Crystal  Symmetry  Functional  Permittivity at 633 nm (ε1)  Permittivity at 633 nm (ε2)
Cr3P  Pm-3n  r2SCAN meta-GGA  10  36
AgY3  P4/mmm  r2SCAN meta-GGA  -3.6  14